Computed values

Formula, Symmetry, System, Method, Lattice thermal conductivity within one 100 nm grain (a) [W/(m K)], Lattice thermal conductivity within one 100 nm grain (b) [W/(m K)], Lattice thermal conductivity within one 100 nm grain (c) [W/(m K)]
AlVMoO7, Pnma, absolute temperature 300 K, r²SCAN, 1.6, 4.7, 1.4
Mg6Ge2Si, Immm, at 300 K, r²SCAN, 5.0, 4.8, 4.0
VSb2Se4, C2/m, at 300 K, r2SCAN+rVV10, 1.1, 3.2, 0.48
CoPt3O6, Cmmm, absolute temperature 600 K, r2SCAN+U, 7.0, 6.4, 11
alpha-sodium aluminum dioxide, -, absolute temperature 600 K, r²SCAN, 11, 11, 4.5
SmSF, P4/nmm, absolute temperature 600 K, r²SCAN, 2.3, 2.3, 1.9
barium zinc oxide, Cmcm, absolute temperature 600 K, r²SCAN, 2.5, 1.4, 1.9
NiCo2F6, P42/mnm, absolute temperature 600 K, r2SCAN+U, 3.6, 3.6, 5.8
Na3IrO4, Cmmm, absolute temperature 300 K, r²SCAN, 3.5, 3.4, 12
Sr3BiN, P63/mmc, absolute temperature 300 K, r2SCAN+rVV10, 1.3, 1.3, 5.5
titanium(III) oxide chloride, Pmmn, absolute temperature 300 K, r2SCAN+U+rVV10, 8.7, 12, 0.69
CaV4O9, P4/n, at 300 K, r2SCAN+U, 6.6, 6.6, 3.0
NaBaBi, P-62m, absolute temperature 600 K, r2SCAN+rVV10, 0.69, 0.69, 0.93
Nd2HgO4, C2/m, absolute temperature 300 K, r²SCAN, 3.6, 3.5, 3.4
Li2FeF5, C2/c, at 300 K, r2SCAN+U, 1.6, 1.9, 2.3
PdAuTeO6, C2/c, at 600 K, r²SCAN, 4.6, 4.6, 2.1